DFT results

Calculations on Y2Rh3Si [R-3m] with PET-OMat-S (machine-learned potential) yield a volume of the unit cell (hexagonal axes, Z = 3) of 315.0 Å³ and a volume per atom of 17.50 Å³.
Calculations on C12H12CoN10O2 [P21/c] with r2SCAN+rVV10 yield a unit-cell volume (74 atoms) of 706.7 Å³ and a volume per atom of 9.550 Å³.
With LDA, we obtain for Hg6SeSTe4 [C2] (remark: doubtful: it relaxed to a cell whose proportions differ from the given one's by over 8%) a unit-cell volume (Z = 2) of 628.5 Å³.
Calculations on Cu2Hg2S3 [C2] with r²SCAN yield a volume of the conventional unit cell (Z = 4) of 613.5 Å³ and a volume per atom of 21.91 Å³.